Computed values

1. Ba₆F₃₄Mg₁₁ (P1̄): r²SCAN specific isochoric heat capacity c_v at T = 298 K 0.618 J g⁻¹ K⁻¹
2. Ba₂Cu₂F₁₂Ni (P1̄): r2SCAN+U specific isochoric heat capacity c_v at T = 298 K 0.527 J g⁻¹ K⁻¹
3. MgNa₂O₄Si (Pc): r²SCAN specific isochoric heat capacity c_v at T = 298 K 0.886 J g⁻¹ K⁻¹
4. erbium oxide fluoride (R3̄m): r²SCAN specific isochoric heat capacity c_v at T = 298 K 0.305 J g⁻¹ K⁻¹
5. AlCdGd₃S₇ (P6₃): r²SCAN specific isochoric heat capacity c_v at T = 298 K 0.327 J g⁻¹ K⁻¹
6. sulfur(II) chloride (P2₁2₁2₁): r2SCAN+rVV10 specific isochoric heat capacity c_v at T = 298 K 0.656 J g⁻¹ K⁻¹
7. barium metasilicate (R3̄m): r²SCAN specific isochoric heat capacity c_v at T = 298 K 0.424 J g⁻¹ K⁻¹
8. MgS₄Ta₂ (Imm2): r²SCAN specific isochoric heat capacity c_v at T = 298 K 0.297 J g⁻¹ K⁻¹
9. CaSrTe₂ (P4/mmm): r2SCAN+rVV10 specific isochoric heat capacity c_v at T = 298 K 0.254 J g⁻¹ K⁻¹
10. Fe₃O₆Ti (P1): r2SCAN+U specific isochoric heat capacity c_v at T = 298 K 0.617 J g⁻¹ K⁻¹